DFT results

| Crystal | Space group | System | Method | Result |
|---|---|---|---|---|
| Al1 N3 Sc1 Y1 | P3m1 | neutral missing nitrogen atom (v_N) (next to 3 Sc and 3 Y), 24-atom cell, from the pure elements | GGA-PBE | ΔEf 3.83 eV |
| F5 Pd1 Rb3 | P4/mbm | - | r2SCAN meta-GGA | formation energy per atom -2.48 eV per atom |
| Br1 I1 Pb1 | F-43m | at 4 GPa | PBE0 | calculated minimum direct band gap 4.145 eV |
| ThNiSi2 | Cmcm | - | r2SCAN meta-GGA | formation energy per atom -0.86 eV per atom |